Calculated properties

crystal & symmetry & system & functional & result \\
\hline
ordered Ge0.5Si0.5 & P-3m1, No. 164 & - & r²SCAN shifted to the HSE06 gap & theoretical onset–gap separation (E_onset − E_gap) 0.51 eV; photon energy at which the direct absorption coefficient reaches 10 μm⁻¹ 2.68 eV; α_dir(589 nm) 2.4 per μm; limiting efficiency of a 0.5-micrometre-thick solar cell based on the direct absorption spectrum 16.8 % \\
RbSr6InNb16O32 & Pm, No. 6 & - & r2SCAN & mean specific surface energy of the Wulff polyhedron 0.55 J/m2; Wulff area fraction of the main facet family 75 %; flatness of the equilibrium crystal habit 5.63; Wulff shape elongation 1.03; equilibrium morphology sphericity 0.57; formation energy of a 5-nanometer particle -2.671 eV/atom \\
WPd6Pt2 & C2/m, No. 12 & - & r2SCAN & average partial charge on tungsten by Bader partitioning 1.36 e; average partial charge on palladium by Bader partitioning -0.09 e; average partial charge on platinum by Bader partitioning -0.42 e \\
CsMgZn3P3 & Pmm2, No. 25 & - & r²SCAN shifted to the HSE06 gap & refractive index na at 589 nm 3.14; nb(589 nm) 3.20; RI at 589 nm (along c) 3.03 \\
Co4ZnIn3 & P4/mmm, No. 123 & - & AM05 & atomic volume 13.7 A^3/atom \\
Au6AlP3 & C2, No. 5 & treated as non-magnetic & r²SCAN+rVV10 & atomic volume 17.4 A^3/atom \\
Ba2HBr2F & P-4m2, No. 115 & at a temperature of 600 K & r²SCAN+rVV10 & cubic-to-harmonic force ratio in percent at classical thermal displacements 29; percentage of the inverse lifetime of heat-carrying phonons due to four-phonon collisions 25; percent of lattice heat conduction due to interband phonon tunneling 11 \\
Ba5V4O15 & P-3m1 & - & r2SCAN & harmonic average of the effective mass of holes over crystal directions 1.353 m0 \\
Se & C2221, No. 20 & CB electrons & HSE06 with spin–orbit coupling & thermoelectric power at 300 K and a carrier density of 1e+18 cm⁻³ -553 μV/K; thermoelectric power at 300 K and a carrier density of 1e+19 cm⁻³ -358 μV/K; thermoelectric power at 300 K and a carrier density of 1e+20 cm⁻³ -191 μV/K; thermoelectric power at 300 K and a carrier density of 1e+21 cm⁻³ -85 μV/K \\
CaMnN3 & Cmcm & - & r2SCAN & logarithmic volume derivative of the magnetic moment 2.02; K 96.5 GPa \\
CoTaWO6 & P42nm, No. 102 & - & HSE06 & theoretical band gap Eg 1.64 eV \\
orthorhombic Cr3C2(001)/tetragonal CdSnAs2(100) & - & - & r²SCAN+rVV10 & shortest interatomic distance across the interface 2.39 Å; interfacial dipole 0.09 eV \\
CaYPt4 & F-43m, No. 216 & - & r2SCAN & formation energy -1.10 eV/atom \\
Cs2NaTlI4 & P2/m, No. 10 & - & r²SCAN+rVV10 & effective mass of electrons along the crystallographic b axis 0.38 m0; effective electron mass at 6° to the a direction 0.55 m0; conduction-band effective mass at 6° from the normal to the (001) plane 1.7 m0 \\
Cr3O5 & C2/c, No. 15 & - & r²SCAN+U & ρλ figure of merit along the worst transport axis 600 ×10⁻¹⁶ Ω m²; transport spin polarization Pt 100 % \\
InAs/In0.25Ga0.75P0.125Sb0.875 on InAs(001) & - & - & HSE06 with spin–orbit coupling & band offset CBM(second layer) − CBM(first layer) 0.733 eV; band offset VBM(first layer) − VBM(second layer) -0.568 eV; theoretical bandgap of the first layer 0.300 eV; theoretical bandgap of the second layer 0.465 eV \\
BeAl2SnN4 (102) surface & I-42m, No. 121 & - & r2SCAN & surface IP 5.16 eV \\
Rb2MoS4 & Pnma, No. 62 & - & r²SCAN+rVV10 & effective mass of electrons 1.20 m0 \\
KTl2CdBr5 & Cmc21 & - & r²SCAN+rVV10 & atomic volume 34.0 A^3/atom \\
NbCu2Al & P4/mmm & - & HLE17 & N(E) within ~0.4 eV of EF 0.552 states/eV per atom \\
T′-phase La2CuO4 & - & neutral La vacancy, under lanthanum-rich conditions & r2SCAN & unrelaxed formation energy E_f 14.80 eV \\
Pb2CdPtO6 & Cmmm, No. 65 & - & r2SCAN & n(Pt 5d) per atom summed over filled states 8.1; barycentre of the filled part of the Pt 5d band referenced to the Fermi energy -2.39 eV; n(O 2p) per atom summed over filled states 4.9; barycentre of the filled part of the O 2p band referenced to the Fermi energy -3.84 eV \\
CrNbSe5 & P21/m & - & r²SCAN+rVV10 & shear modulus G 24.7 GPa; Young's modulus 62.0 GPa; negative ratio of transverse to axial strain 0.25; mass per unit volume 5.92 g cm⁻³; K 38.9 GPa; elastic anisotropy index Aᵁ 1.3 \\
Ti4Mo2Zn3C3 & C2/c, No. 15 & - & r2SCAN & n(C 2p) per atom summed over filled states 3.3; barycentre of the filled part of the C 2p band referenced to the Fermi energy -4.26 eV \\
CsSnS3 & P-1 & - & r²SCAN+rVV10 & elastic tensor component C44 8.0 GPa; elastic tensor component C55 20.3 GPa; elastic tensor component C66 8.9 GPa; elastic tensor component C14 -2.1 GPa; elastic tensor component C15 -0.8 GPa; elastic tensor component C16 1.9 GPa \\
Eu2ZnGe2OS6 & P-421m & - & BEEF-vdW & site-resolved spin magnetic moment of Eu 6.81 Bohr magnetons \\
KSi2N3 & Cmc21, No. 36 & - & r2SCAN & high-frequency relative permittivity 4.18; wavenumber of the softest optical phonon 196 1/cm; highest phonon frequency at Γ with the non-analytical term correction 1284 1/cm; inverse effective dielectric constant (1/ε∞ − 1/ε_0) 0.1197 \\
rhombohedral Ca2AsI(0001)/hexagonal Na3As(0001) & - & - & r²SCAN+rVV10 & work of separation per unit area 0.181 J/m2; shortest interatomic distance across the interface 3.22 Å; interfacial dipole 0.494 eV \\
C13H9BF2N2S & Cc & - & r²SCAN with spin–orbit coupling & hole-band spin splitting 0.00 meV; conduction-band spin splitting Δc 0.00 meV \\
TiRhIr2Al8 & P4/mmm, No. 123 & - & PBEsol & N(E) within ~0.4 eV of EF 0.479 states/eV per atom; G_Hill 62.61 GPa; Young's modulus (Voigt–Reuss–Hill average) 160.8 GPa; polycrystalline Poisson's ratio ν (Hill average) 0.284 \\
MgAl2O4 spinel & Fd-3m & -3% biaxial strain in the (110) plane, other dimensions held & r2SCAN & theoretical lowest direct bandgap 6.703 eV \\
GdBi & Fm-3m & - & r²SCAN+rVV10 & atomic volume 31.9 A^3/atom \\